First-principles data

formula & space group & case & method & remark & result \\
\hline
Bi5 La1 O9 & Cm & valence-band holes & HSE06+SOC & - & highest power factor normalised by the relaxation time at 300 K 10 ×10¹⁰ W/(m K² s); highest power factor normalised by the relaxation time at 600 K 13 ×10¹⁰ W/(m K² s); highest power factor normalised by the relaxation time at 900 K 14 ×10¹⁰ W/(m K² s) \\
Ga1 Mn1 Pt2 & Fm-3m & - & rSCAN & doubtful: it includes the strain energy of another functional's geometry & heat of formation -0.7 eV per atom \\
Ir1 La3 Pt2 Sn3 & P-62m & - & r2SCAN meta-GGA & - & avg. Im ε_inter for λ from 800 to 2500 nm 16 \\
Br10 Ru1 Y6 & P-1 & - & HSE06 hybrid DFT & - & calculated lowest direct bandgap 0.69 eV \\
Y2Zn2Al & P4/mbm & (100) surface, 13.8 Å film & r2SCAN meta-GGA & - & DOS near E_F (about ±0.2 eV) 0.848 states/eV per atom \\
tetragonal scheelite BiVO₄ & I4₁/a & - & r2SCAN meta-GGA & - & Raman shift Δν̃ of the most intense peak 825 cm⁻¹; percentage of the total Raman spectral area in the strongest line 43; absolute Raman efficiency of the dominant peak 2600 ×10⁻⁹ per cm per sr; sum of the scattering efficiencies of all Raman lines 6000 ×10⁻⁹ per cm per sr; average electronic contribution to the dielectric constant 6.46 \\
Cl3 Co1 & R-3 & - & MS2 & - & calculated E_g (direct) 2.353 eV \\
Rb2NaInF6 & Fm-3m & neutral Li interstitial, 30-atom cell, from the pure elements & r2SCAN meta-GGA & doubtful: a missing or small moment may come from starting with too little spin, or none & formation enthalpy 0.8 eV \\